First-principles data

Formula  Space group  System  Functional  Remark  Result
CaGeO6Se  P312  at 300 K  r²SCAN  -  intragrain lattice thermal conductivity along a for a grain size of 100 nm 11 W/(m·K); grain-interior phonon thermal conductivity parallel to b at 100 nm grain size 11 W/(m·K); lattice thermal conductivity along the c axis within a single 100 nm grain 4.4 W/(m·K)
O4WY(111) surface  Cmmm  O termination above O and YW  r2SCAN+U  -  atom-projected moment m of the W atoms closest to the surface 0.33 μB
FNbO3Rb2  I4mm  -  r²SCAN  -  density-of-states mass of conduction electrons 1.5 m_0; conduction-band effective DOS at room temperature 4.6e+19 cm⁻³; E_CB2 − E_CB1 1.63 eV; effective mass of a hole (m*h) 1.7 m_0; DOS effective mass m*_DOS (holes) 3.5 m_0; effective density of states in the valence band at room temperature 1.7e+20 cm⁻³
Cd4TeSe3  P-43m  In on Cd's site  HSE  further charges may be stable  transition level ε(+/0) measured from the VBM 1.41 eV; transition level ε(+/0) measured down from the CBM 0.01 eV
Ag2BaCa2In2  R-3m  -  r²SCAN  -  Re εr at 633 nm wavelength -6.6; imaginary permittivity ε″ at 633 nm 13
N4YZr5  C2/m  -  r²SCAN  -  unscreened Drude ħω_p 3.13 eV; unscreened plasma energy (minimum over polarisation directions) 2.19 eV; energy of the lowest plasmon mode 15.13 eV; plasmonic FOM (−Re ε/Im ε) at 633 nm 0.01; αs (opaque sample) 47 %; daylight transmission at 10 nm thickness 29 %
IrMnNbRu  F-43m  +0.5% biaxial strain in the (111) plane  PET-OMat-S (machine-learned potential)  without LO-TO splitting  maximum zone-center phonon frequency (no LO-TO splitting) 216 cm⁻¹
N7Si4SrYb  P6_3mc  -  r²SCAN  without LO-TO splitting  maximum zone-center phonon frequency (no LO-TO splitting) 1058 cm⁻¹
B3IrTa  Cmcm  -  r²SCAN  -  Vzz(Ta) 10.2 ×10²¹ V/m²; modulus of the tantalum nuclear quadrupole coupling e²Qq/h 784 MHz; highest pure quadrupole resonance frequency of tantalum 167 MHz
C3Cr2Y2  C2/m  -  r²SCAN  -  rate of change of the top mode's frequency with pressure 8.2 cm-1/GPa; mode Grüneisen parameter γ(ω_max) 1.94; minimum mode Grüneisen parameter for frequencies at or above 50 cm-1 0.58; B0 154 GPa
Li4Mn5Ni3O16  P2/m  -  HSE  -  formation energy per atom -1.74 eV/atom
barium diselenide  C2/c  -  r2SCAN+rVV10  -  Se–Se nearest-neighbor distance 2.42 Å; minimum Ba–Se interatomic distance 3.26 Å